Computed values

At the AM05 level, CsAgC2 in P42/mmc shows a volume of the conventional unit cell (8 atoms) of 247.3 Å³.
According to PET-OMAD-S+D3(BJ) (machine-learned potential), ordered AgHgPSe2.5S1.5 in P1 has a volume of the conventional unit cell (14 atoms) of 303.1 Å³.
According to HSE, CsPO3 (cesium metaphosphate) in P21/c has a volume of the unit cell (20 atoms) of 384.4 Å³.
At the PET-MAD-S 1.6+D3(BJ) (machine-learned potential) level, SrZnPF in P4/nmm shows a cell volume (8 atoms) of 142.3 Å³.
At the r²SCAN level, HfZn3 in Imma shows a conventional cell volume (16 atoms) of 255.7 Å³.
At the LDA level, In2PTe in P4/mmm shows a conventional cell volume (Z = 1) of 97.07 Å³ and a volume per atom of 24.27 Å³.
According to LDA, BaSrGeSe4 in Pm has a unit cell volume (Z = 2) of 390.4 Å³.
According to GGA-PBEsol, CoSn in C2/m has a unit cell volume of 253.7 Å³ and a number of atoms in the cell of 16.
At the r²SCAN level, U2CuSb4 in P-4m2 shows a volume of the unit cell of 179.8 Å³ and a number of formula units Z of 1.
At the r²SCAN level, MnRhCuZn in I-4m2 shows a cell volume of 105.2 Å³ and a number of formula units Z of 2.
At the r²SCAN level, LiPdTl2 in Fm-3m shows a conventional cell volume of 311.2 Å³, a number of atoms in the cell of 16 and a volume per atom of 19.45 Å³.
At the GGA-PBEsol level, Co3CuAl3 in R3m (remark: doubtful) shows a cell volume (hexagonal axes) of 257.9 Å³ and a number of formula units Z of 3.
At the r²SCAN level, RbHBrI in Pm shows a volume of the conventional unit cell of 169.3 Å³ and a number of atoms in the cell of 4.
According to rev-vdW-DF2, 3R-tantalum disulfide in R3m has a volume of the unit cell (hexagonal axes, Z = 3) of 173.9 Å³.
At the GGA-PBE level, In6PtGe2O9 in Fm-3m shows a volume of the conventional unit cell (Z = 4) of 1069 Å³.
At the r²SCAN level, PbAl2Si2O8 in P-3 shows a conventional cell volume of 180.0 Å³ and a number of atoms in the cell of 13.
According to GGA-PBE, CoAgCu in P21/m has a volume of the unit cell of 82.74 Å³ and a number of atoms in the cell of 6.
According to r2SCAN+rVV10, RbZnAs in P63/mmc has a unit cell volume of 166.6 Å³, a number of formula units Z of 2 and a volume per atom of 27.76 Å³.
According to r²SCAN, W11Al4 in P42/mnm has a unit cell volume of 461.4 Å³ and a number of atoms in the cell of 30.
According to r²SCAN, Ba2MoO4 in I4/mmm has a cell volume V of 219.7 Å³ and a number of atoms in the cell of 14.
At the GGA-PBEsol level, Mg3Y2CuAu in P1 shows a conventional cell volume of 475.1 Å³, a number of formula units Z of 3 and a volume per atom of 22.62 Å³.
According to r2SCAN+rVV10, Rb3CePm2Se6 in C2/m has a volume of the conventional unit cell (Z = 2) of 771.4 Å³ and a volume per atom of 32.14 Å³.
According to r²SCAN, Mg3Y3PdAgAl in P-6 has a conventional cell volume (Z = 1) of 206.7 Å³.
According to r²SCAN, YNi2Ga in P63/mmc has a cell volume (Z = 2) of 130.4 Å³.